Calculated properties

Formula & Space group & System & Functional & Result \\
\hline
Zr$_{7}$RhInAl & No. 123 & temperature: 300 & self-consistent phonons (a learned potential corrected by r2SCAN, on DFT's structure as the potential relaxed it when warm) & S$_{vib}$ (300 K, SCPH, r2SCAN-corrected MLIP) 361 J/(mol K); anharmonicity measure σ^A at 300 K without zero-point motion (SCPH, r2SCAN-corrected potential) 0.17 \\
beta-Mn-type Mo$_{3}$Al$_{2}$C & - & temperature: 300 & self-consistent phonons (a learned potential corrected by r2SCAN, on DFT's structure as the potential relaxed it when warm) & S$_{vib}$ (300 K, SCPH, r2SCAN-corrected MLIP) 148.8 J/(mol K); anharmonicity measure σ^A at 300 K without zero-point motion (SCPH, r2SCAN-corrected potential) 0.25 \\
ReB2-type RuB$_{2}$ & - & temperature: 300 & self-consistent phonons (a learned potential corrected by r2SCAN, on DFT's structure as the potential relaxed it when warm) & S$_{vib}$ (300 K, SCPH, r2SCAN-corrected MLIP) 38.1 J/(mol K); temperature above which the structure is dynamically stable by SCPH with a machine-learning potential corrected to r2SCAN 0.0 K; anharmonicity measure σ^A at 300 K without zero-point motion (SCPH, r2SCAN-corrected potential) 0.15 \\
Ti2ON2 & P1 & - & self-consistent phonons (a learned potential corrected by r2SCAN, on DFT's structure as the potential relaxed it when warm) & S$_{vib}$ (300 K, SCPH, r2SCAN-corrected MLIP) 73.5 J/(mol K); vibrational free energy F$_{vib}$ at T = 300 K (SCPH, r²SCAN-corrected ML potential) 58.5 meV per atom; mean atomic volume at 300 K by SCPH with an r²SCAN-corrected machine-learned force field 10.58 Å^3/atom; vibrational anharmonicity σ at 300 K calculated by SCPH with an r2SCAN-corrected machine-learning force field 0.232 \\
RaPbO$_{3}$ & No. 221 & temperature: 300 & self-consistent phonons (a learned potential corrected by r2SCAN, on DFT's structure as the potential relaxed it when warm) & S$_{vib}$ (300 K, SCPH, r2SCAN-corrected MLIP) 155.5 J/(mol K); temperature above which the structure is dynamically stable by SCPH with a machine-learning potential corrected to r2SCAN 0.0 K; anharmonicity measure σ^A at 300 K without zero-point motion (SCPH, r2SCAN-corrected potential) 0.27 \\
Ca3In2O6 & Pbam & temperature: 300 & self-consistent phonons (a learned potential corrected by r2SCAN, on DFT's structure as the potential relaxed it when warm) & S$_{vib}$ (300 K, SCPH, r2SCAN-corrected MLIP) 231 J/(mol K); temperature above which the structure is dynamically stable by SCPH with a machine-learning potential corrected to r2SCAN 0.0 K; anharmonicity measure σ^A at 300 K without zero-point motion (SCPH, r2SCAN-corrected potential) 0.20 \\
Li$_{5}$BO$_{4}$ & No. 59 & temperature: 300 & self-consistent phonons (a learned potential corrected by r2SCAN, on DFT's structure as the potential relaxed it when warm) & S$_{vib}$ (300 K, SCPH, r2SCAN-corrected MLIP) 107 J/(mol K); temperature above which the structure is dynamically stable by SCPH with a machine-learning potential corrected to r2SCAN 0.0 K; anharmonicity measure σ^A at 300 K without zero-point motion (SCPH, r2SCAN-corrected potential) 0.22 \\
SrAs & No. 189 & temperature: 300 & self-consistent phonons (a learned potential corrected by r2SCAN+rVV10, on DFT's structure as the potential relaxed it when warm) & S$_{vib}$ (300 K, SCPH, r2SCAN-corrected MLIP) 78.4 J/(mol K); temperature above which the structure is dynamically stable by SCPH with a machine-learning potential corrected to r2SCAN 0.0 K; anharmonicity measure σ^A at 300 K without zero-point motion (SCPH, r2SCAN-corrected potential) 0.20 \\